Formula; Symmetry; Functional; Perceptual lightness L*; Color coordinate a*; Yellowness (b*); C* (CIELAB color)
ScZrAg6; C2/m; DFT (r2SCAN); 73; 6; 2; 6
MgGaAl; F-43m; DFT (r2SCAN); 83; -2; -11; 12
Ca3Pd8Au; R3m; DFT (r2SCAN); 79; 2; 5; 5
Mg2PtAl6; P-3m1; DFT (r2SCAN); 86; 1; 1; 2
Sc2HfTi3N6; C2/m; DFT (r2SCAN); 71; 19; 40; 44
Y4ZrCu5; P4/mmm; DFT (r2SCAN); 70; 3; 6; 7
SrSc4S6; Cmcm; DFT (r2SCAN); 44; 1; -18; 18
CaNiSi; C2/m; DFT (r2SCAN); 75; 2; 8; 8